Simulation summary

r2SCAN + SOC run on chalcopyrite AgGaSe2 in I-42d, holes (remark: The undoped crystal's own electrons and holes change the coefficient by 10 μV/K or more up to 10¹⁸ per cm³ at 900 K, and the second set's often at heavier doping and lower temperature too. Those values hang on the gap, and on giving electrons and holes the same relaxation time. r2SCAN usually makes a gap too narrow. HSE06 gives these bands a gap of 1.41 eV) finished: highest power factor over relaxation time (with a coefficient of at least 100 microvolt per K, 300 K) = 7.9 ×10¹⁰ W/(m K² s)